Calculated properties

With r2SCAN meta-GGA, we obtain for Y4Ag2GaAl in R-3m a mean interband ε2 from 800 to 2500 nm of 30.
Calculations on Ti3TaC2 in R-3m with r2SCAN meta-GGA yield a mean interband ε2 from 800 to 2500 nm of 26.
Calculations on Ca2Ir2Si in C2/c with r2SCAN meta-GGA yield a mean interband ε2 from 800 to 2500 nm of 24.
Calculations on LaAuGa3 in I-4m2 with r2SCAN meta-GGA yield a mean interband ε2 from 800 to 2500 nm of 34.